With DFT-r2SCAN, we obtain for the Nd-Rh-Al compound Nd$_{2}$Rh$_{2}$Al (No. 15) an elastic shear modulus of 28 GPa and a tensile modulus of 76 GPa.
Calculations on rubidium cadmium indium bromide (RbCd$_{2}$InBr$_{6}$) (No. 15) with r²SCAN+rVV10 yield a theoretical energy band gap of 2.38 eV.
Calculations on InNi$_{2}$SbO$_{6}$ (No. 146) with r²SCAN+U and HSE06 yield a C11 of 310 GPa, a C12 of 146 GPa, a C13 of 127 GPa, a C33 of 267 GPa, a C44 of 87.6 GPa and a C14 of 0.4 GPa.
With r²SCAN+U, we obtain for lithium nickel manganese oxide (Li$_{5}$NiMn$_{2}$O$_{8}$) (No. 12) an average volume per atom of 8.2 Å3/atom.
With r²SCAN+U, we obtain for Co$_{3}$SnP$_{4}$O$_{16}$ (No. 6) an elastic shear modulus of 50.7 GPa, a tensile modulus of 119 GPa, a Poisson ratio of 0.18, a density ρ of 4.07 g/cm^3, a modulus of hydrostatic compression of 60.9 GPa and a universal anisotropy of 0.25.
With DFT-r2SCAN, we obtain for a (11$\bar{2}$2)-oriented Laves phase Cu$_{3}$Mg$_{2}$Si surface a surface energy of 1.43 J m-2.
Calculations on NiLaBN (No. 129) with DFT-r2SCAN yield a wavelength of the dip in R(λ) of 690 nm and a R$_{min}$ at the reflectivity dip of 24 %.
With r²SCAN shifted to the HSE06 gap, we obtain for Li$_{4}$ICl$_{3}$ (No. 31) an energy at which direct absorption first reaches 1 per micrometre of 6.22 eV, a theoretical onset–gap separation (E$_{onset}$ − E$_{gap}$) of 0.13 eV, an energy at which direct absorption first reaches 10 per micrometre of 6.87 eV, a direct-transition absorption coefficient α(589 nm) of 0.00 per μm and a photovoltaic efficiency limit of a 0.5 μm film from direct optical transitions of 0.0 %.
Calculations on manganese chromium telluride (Mn$_{2}$CrTe$_{6}$) (No. 162) with r²SCAN+rVV10 yield an E$_{form}$ of -0.41 eV atom⁻¹.
Calculations on the Si$_{Al}$ defect (next to 4 Sb) in AlIn$_{2}$AsSb$_{2}$ (No. 156) (with 12.5% silicon) with DFT-HSE06 yield a theoretical E$_{LUMO}$ − E$_{HOMO}$ of 0.000 eV.
With LDA+U, we obtain for the Dy-Cu-Ga compound Dy$_{2}$CuGa (No. 123) (uniaxial strain ∥ [001]: -2.25%, transverse dimensions constant) (remark: not the ground state) a total magnetic moment per atom of 2.29 Bohr magnetons per atom.
Calculations on barium calcium germanide (BaCaGe) (No. 62) with r²SCAN + spin-orbit coupling (remark: The undoped crystal's own electrons and holes change the coefficient by 10 μV/K or more up to 10¹⁹ per cm³ at 600 K and up to 10²⁰ at 900 K, and the second set's often at heavier doping and lower temperature too. Those values, of which some even have their sign reversed, hang on the gap, and on giving electrons and holes the same relaxation time. r2SCAN usually makes a gap too narrow. HSE06 gives these bands a gap of 0.68 eV) yield an intrinsic electrical conductivity divided by the relaxation time at 300 K of 0.00019 ×10¹⁸ per Ω m s, an intrinsic electrical conductivity divided by the relaxation time at 600 K of 0.052 ×10¹⁸ per Ω m s and an intrinsic electrical conductivity divided by the relaxation time at 900 K of 0.42 ×10¹⁸ per Ω m s.
With DFT-r2SCAN, we obtain for the Mo-Co-Rh compound MoCo$_{2}$Rh (No. 38) a maximum local spin magnetic moment μ$_{spin}$ within a sphere of 1.59 Bohr magnetons.
With r²SCAN+rVV10, we obtain for CsGeTaS$_{5}$ (No. 2) (remark: has imaginary modes) a frequency of the most unstable phonon mode of -92 1/cm, a frequency of the highest phonon mode of 438 1/cm and a frequency of the highest longitudinal optical (LO) mode at the Γ point of 436 1/cm.
Calculations on Nb2V3Mo6 (C2/m) with DFT-r2SCAN yield an absorption cross section per particle volume (C$_{abs}$/V) for a small sphere immersed in water, 400 to 700 nm of 10 μm²/μm³ and an absorption cross section per particle volume (C$_{abs}$/V) for a small sphere immersed in water, 700 to 1350 nm of 3.6 μm²/μm³.
Calculations on the Mn-Ag-Au-Ga compound MnAgAuGa (No. 115) with DFT-r2SCAN yield a Mn-projected spin moment magnitude from a calculation with spin-orbit coupling of 4.16 Bohr magnetons.
With r²SCAN+D3(BJ), we obtain for V3Te4Se2 (Cm) a density ρ of 6.630 g/cm^3, a ⟨d$_{NN}$⟩ of 2.524 Å, a lattice parameter a of 13.98 Å, a cell length b of 3.479 Å, a lattice constant c of 9.198 Å and a ∠(a, c) of the conventional cell of 113.1 degrees.
Calculations on Gd$_{3}$Al$_{4}$CmO$_{12}$ (No. 6) with DFT-r2SCAN yield an n-type DOS effective mass of 32 m₀, an effective density of states for electrons at T = 300 K of 4.5e+21 per cm³, an E(next same-spin CB) − E(lowest CB) of 0.00 eV, an absolute energy difference between the majority- and minority-spin conduction band edges of 0.05 eV, a hole effective mass of 5.6 m₀ and a density-of-states mass m$_{d}$* for holes of 5.5 m₀.
Calculations on barium manganate(V) (No. 166) (absolute temperature 300 K) with r²SCAN+U yield a κ$_{lat}$ (a axis) of 0.93 W/m·K, a phonon thermal conductivity along b of 0.93 W/m·K and a κ$_{ph}$ ∥ c of 1.1 W/m·K.
Calculations on calcium ruthenium phosphide (CaRu$_{4}$P$_{12}$) (No. 204) with DFT-r2SCAN yield a wavelength of the dip in R(λ) of 700 nm and a R$_{min}$ at the reflectivity dip of 31 %.
With DFT-r2SCAN, we obtain for Ti3Al5 (P4/mmm) a density ρ of 3.606 g/cm^3, a ⟨d$_{NN}$⟩ of 2.791 Å, a lattice parameter a of 2.864 Å, a lattice constant c of 15.64 Å and an average Al-site bond length (first coordination sphere) of 2.906 Å.
Calculations on CsYZnO3 (Cmcm) with DFT-r2SCAN yield a formation energy relative to the convex hull of 22 meV/atom, an E$_{coh}$ of 4.93 eV atom⁻¹ and a density ρ of 5.12 g/cm^3.
Calculations on BaSb2O6 (P-31m) with DFT-r2SCAN yield a principal EFG component V$_{zz}$ at the Ba site of -10.8 ×10²¹ V/m², a quadrupole asymmetry parameter for barium of 0.00, an absolute value of the nuclear quadrupole coupling constant of barium of 61.4 MHz, a highest-frequency Ba NQR line of 30.7 MHz, a principal EFG component V$_{zz}$ at the Sb site of 3.18 ×10²¹ V/m² and a quadrupole asymmetry parameter for antimony of 0.00.
Calculations on Fm-3m LiCl(100) on R-3m RbLuSe2(0001) with r²SCAN+rVV10 yield an interfacial work of separation of 0.144 J m-2, a shortest distance across the interface of 3.37 Å and an interface dipole potential step ΔV of 0.169 eV.
With DFT-HSE06, we obtain for the (Va$_{Si}$ + Va$_{N}$) complex in sinoite (disilicon dinitride oxide) (remark: v_N–v_Si(-1) can rearrange into a lower defect; v_N–v_Si can rearrange into a lower defect; v_N can rearrange into a lower defect; the host may rearrange around v_Si(-2); v_Si can rearrange into a lower defect) a pairing energy (positive if bound) for Va$_{N}^{+}$ + Va$_{Si}^{2-}$ → (Va$_{N}$–Va$_{Si}$)$^{-}$ of 5.15 eV.
Calculations on Be3ZnO4 (I-42m) with PET-MAD-S 1.6 (machine-learned potential) yield an average volume per atom of 7.9 Å3/atom.
Calculations on F-43m BP(110) on Fd-3m C(111), fit 4 with r²SCAN+rVV10 yield a shortest distance across the interface of 1.61 Å.
With DFT-PBEsol, we obtain for the Ta-Nb-Au compound Ta$_{3}$Nb$_{5}$Au$_{2}$ (No. 38) a lowest optical-branch frequency at the BZ center (negative for an imaginary mode) of 37.86 1/cm.
Calculations on the Si$_{Ge}$ defect in rutile germanium dioxide with DFT-HSE06 yield a net magnetic moment of the defect with charge 0 of 0 Bohr magnetons.
Calculations on potassium magnesium cadmium arsenide (KMg$_{2}$Cd$_{2}$As$_{3}$) (No. 166) with DFT-PBEsol (remark: without LO-TO splitting) yield a highest optical phonon frequency at Γ of 331 1/cm.
Calculations on zirconium gold antimonide (ZrAuSb) (No. 62) with PET-OMat-S (machine-learned potential) yield an E$_{form}$ of -0.40 eV atom⁻¹.
With DFT-r2SCAN, we obtain for sodium lead copper fluoride (NaPbCuF$_{6}$) (No. 149) an energy separation to the next valence band of the same spin of 0.07 eV.